Calculated properties

[r2SCAN+rVV10] tetragonal YOBr (yttrium oxide bromide) (P4/nmm): mean Bader atomic volume of yttrium = 13.6 Å^3, mean Bader atomic volume of oxygen = 12.4 Å^3, mean Bader atomic volume of bromine = 34.4 Å^3
[r²SCAN] cubic GeIn7O8Rh (F-43m): mean Bader atomic volume of indium = 17.1 Å^3, mean Bader atomic volume of rhodium = 22.1 Å^3, mean Bader atomic volume of germanium = 7.9 Å^3, mean Bader atomic volume of oxygen = 13.9 Å^3
[r²SCAN] Li3NpV2Se6 (P-1): mean Bader atomic volume of lithium = 3.9 Å^3, mean Bader atomic volume of neptunium = 19.7 Å^3, mean Bader atomic volume of vanadium = 11.4 Å^3, mean Bader atomic volume of selenium = 31.6 Å^3
[r²SCAN] tetragonal CrRh8 (I4/mmm): mean Bader atomic volume of chromium = 9.4 Å^3, mean Bader atomic volume of rhodium = 14.2 Å^3
[r²SCAN] rhombohedral ordered Ba0.25Sr0.75Pt2 (R3m): mean Bader atomic volume of barium = 21.6 Å^3, mean Bader atomic volume of strontium = 16.6 Å^3, mean Bader atomic volume of platinum = 21.5 Å^3
[r²SCAN] rhombohedral Ru3Si2V2 (R3m): mean Bader atomic volume of vanadium = 9.6 Å^3, mean Bader atomic volume of ruthenium = 17.1 Å^3, mean Bader atomic volume of silicon = 13.4 Å^3
[r2SCAN+rVV10] monoclinic BaInKSb2 (C2/m): mean Bader atomic volume of potassium = 25.6 Å^3, mean Bader atomic volume of barium = 32.9 Å^3, mean Bader atomic volume of indium = 28.6 Å^3, mean Bader atomic volume of antimony = 55.0 Å^3
[r²SCAN] tetragonal CuPdPtSc (I-4m2): mean Bader atomic volume of scandium = 9.5 Å^3, mean Bader atomic volume of palladium = 17.6 Å^3, mean Bader atomic volume of platinum = 21.1 Å^3, mean Bader atomic volume of copper = 12.6 Å^3